Crystal & Symmetry & Theory & Result \\
\hline
CrMn₂Ru₃ intermetallic & C2/c, no. 15 & r²SCAN & nearest neighbours (Mn–Ru) 2.64 Å; nearest neighbours (Ru–Ru) 2.64 Å; nearest neighbours (Cr–Ru) 2.65 Å \\
YCuIn4 & Cmcm & r²SCAN & permittivity at 633 nm (ε1) -12; permittivity at 633 nm (ε2) 30 \\
HfTiAg & P4/nmm & MACE-MPA-0 (machine-learned potential) & bulk modulus 110 GPa \\
SrTe2 & C2/c & r2SCAN+rVV10 & energy above hull 69 meV/atom; cohesive energy 3.61 eV/atom; density 5.25 g/cm³; formation energy with spin-orbit coupling -1.284 eV/atom \\
ramsdellite titanium dioxide & Pnma, no. 62 & r²SCAN & nearest neighbours (Ti–O) 1.87 Å \\
cerium disulfide (CeS₂) & P4/nmm, no. 129 & HISS & calculated band gap 0.00 eV \\
BaMgPdGe2 & I-4m2 & r²SCAN & field gradient Vzz (Ba) 3.94 ×10²¹ V/m²; field gradient's asymmetry (Ba) 0.00; quadrupole coupling size (Ba) 22.5 MHz; highest NQR line (Ba) 11.2 MHz; field gradient Vzz (Mg) -0.18 ×10²¹ V/m²; field gradient's asymmetry (Mg) 0.00 \\
K3Nd2AcTe6 & C2/m & r2SCAN+rVV10 & nearest neighbours (Nd–Te) 3.20 Å; nearest neighbours (Ac–Te) 3.31 Å; nearest neighbours (K–Te) 3.45 Å \\
TaPd₉Al₂ intermetallic & P4/mmm, no. 123 & r²SCAN & interband ε2 (0.5 eV) 29; interband ε2 (0.75 eV) 27; interband ε2 (1 eV) 29; interband ε2 (1.25 eV) 33; interband ε2 (1.5 eV) 40; interband ε2 (2 eV) 37 \\
barium rhodium platinum germanide Ba₂RhPtGe & P4/nmm, no. 129 & r²SCAN & colour CIELAB (L*) 65; colour CIELAB (a*) 4; colour CIELAB (b*) -4; colour CIELAB (C*) 6 \\
TlCaNdCl6 & P-31c & r2SCAN+rVV10 & distance to the next valence band 0.31 eV \\
LiBrF₄ & I4̄, no. 82 & r2SCAN shifted to the HSE06 gap & refractive index at long wavelengths 1.61; electronic permittivity 2.60; refractive index at 589 nm 1.64; birefringence at long wavelengths 0.396; birefringence at 589 nm 0.425; Abbe number 34 \\